First-principles data

compound, symmetry, method, cell volume V [Å³], number of atoms in the cell, volume per atom [Å³]
LiAgTe, P4/nmm, MACE-MPA-0 (machine-learned potential), 129.0, 6, 21.49